With r2SCAN+rVV10, we obtain for trigonal Sr3O(OH)4 in P-3m1 a unit cell volume (12 atoms) of 162.0 Å³ and a volume per atom of 13.50 Å³. With PET-MAD-S 1.6 (machine-learned potential), we obtain for cubic Nb-W-Al compound Nb6WAl in Pm-3 a unit cell volume of 142.0 Å³ and a number of atoms in the cell of 8. With r2SCAN+rVV10, we obtain for cubic Fr2LuInI6 (francium lutetium indium iodide) in Fm-3m a unit cell volume of 1910 Å³ and a number of atoms in the cell of 40. Calculations on tetragonal Lu2N (lutetium nitride) in I4_1/amd with PET-OMat-S (machine-learned potential) yield a unit cell volume of 228.3 Å³ and a number of formula units Z of 4. Calculations on Li6Cd5 in Ibam with PBEsol yield a unit cell volume of 803.0 Å³, a number of atoms in the cell of 44 and a volume per atom of 18.25 Å³. With PBE, we obtain for orthorhombic YScAl2N4 (yttrium scandium aluminum nitride) in Cmmm a unit cell volume of 178.9 Å³ and a number of atoms in the cell of 16. Calculations on trigonal Ag-Cu-In compound AgCuIn in P3m1 with PBE yield a unit cell volume of 53.00 Å³ and a number of atoms in the cell of 3. Calculations on Zn2SiGeSe6 in R3 with r2SCAN+D3(BJ) yield a unit cell volume (hexagonal axes) of 655.4 Å³, a number of formula units Z of 3 and a volume per atom of 21.85 Å³. Calculations on cubic SnSiO4 in F-43m with SevenNet-0 (machine-learned potential) yield a unit cell volume of 548.2 Å³ and a number of atoms in the cell of 24. With PET-MAD-S 1.6 (machine-learned potential), we obtain for trigonal PbGeSi6 in P3m1 a unit cell volume (8 atoms) of 181.4 Å³. With GFN1-xTB (tight binding), we obtain for trigonal Zr2Pt3Se10 (zirconium platinum selenide) in P-3m1 (remark: doubtful: it relaxed to a cell whose proportions differ from the given one's by over 8%) a unit cell volume of 310.5 Å³ and a number of formula units Z of 1. With r2SCAN-L, we obtain for Heusler Ni2TiGa a unit cell volume (Z = 4) of 201.6 Å³. Calculations on cubic MoCl6 (molybdenum chloride) in Im-3m with r2SCAN+rVV10 yield a unit cell volume of 470.9 Å³ and a number of formula units Z of 2. Calculations on trigonal NaCu3SSe in P3m1 with HSE03 yield a unit cell volume (6 atoms) of 138.9 Å³. Calculations on monoclinic Sr-Ca-Au compound SrCa4Au2 in P2_1/m with r2SCAN yield a unit cell volume (Z = 2) of 458.1 Å³. Calculations on Cu2In in Cmcm with r2SCAN yield a unit cell volume of 179.7 Å³, a number of atoms in the cell of 12 and a volume per atom of 14.97 Å³.